Simulation summary

Task: estimate the r2SCAN result for Sr2IrSnN2 (Pmmm).
Answer: conventional cell volume 118.0 Å³ and number of formula units Z 1

Q: What does PBE give for W4GeTe (Pmma)?
A: The conventional cell volume is 230.3 Å³, the number of atoms in the cell is 12 and the volume per atom is 19.19 Å³.

Task: estimate the PBEsol result for Sn5SSe4 (C2/m).
Answer: conventional cell volume (20 atoms) 515.1 Å³

Task: estimate the PET-OMat-S+D3(BJ) (machine-learned potential) result for Al2ZnS4 (P-3m1).
Answer: conventional cell volume 279.3 Å³ and number of formula units Z 2

Q: What does r2SCAN give for NbV4Rh5 (P4/mmm)?
A: The conventional cell volume is 138.8 Å³, the number of formula units Z is 1 and the volume per atom is 13.88 Å³.

Task: estimate the r2SCAN result for NiTiB3 (Cmcm).
Answer: conventional cell volume 166.2 Å³ and number of formula units Z 4

Q: What does r2SCAN give for Ga5CuCa (P4/mmm)?
A: The conventional cell volume is 126.0 Å³ and the number of atoms in the cell is 7.

Q: What does optB88-vdW give for Al2SSe2 (Cc)?
A: The conventional cell volume is 493.0 Å³, the number of formula units Z is 4 and the volume per atom is 24.65 Å³.

Task: estimate the r2SCAN result for Cu3K8O8 (P-1).
Answer: conventional cell volume (19 atoms) 317.9 Å³

Q: What does r2SCAN+rVV10 give for Mg2GeTeBr4 (P-3m1)?
A: The conventional cell volume is 437.3 Å³ and the number of formula units Z is 2.

Task: estimate the r2SCAN result for MgHgPb2S2Se2 (P2/m).
Answer: conventional cell volume (8 atoms) 197.0 Å³

Q: What does MS2 give for Li2MgPb (Fm-3m)?
A: The conventional cell volume (16 atoms) is 309.6 Å³.